{"compound": "non-crystalline As26Se74 (at.%)", "method": "r2SCAN meta-GGA", "remark": "a learned potential made the glass", "static dielectric constant": 9.550}